Simulation summary

Compound; Method; Remark; Work of separation [J/m²]
Fm-3m ZrB12(100) on Cmc21 Cs2Se3(010); r²SCAN+rVV10; this method failed a lab check: work of separation; 0.743